Computed values

r2SCAN gives the Mg-Ir-Zn compound Mg6Ir3Zn in C2/m, monoclinic a (ρλ)_max (worst transport axis) of 36.3 ×10⁻¹⁶ Ω m².
r2SCAN+U gives Li3Cr2TiO6 (lithium chromium titanium oxide) in P-1, triclinic a VB1–VB2 splitting in the spin channel of the VBM of 1.71 eV.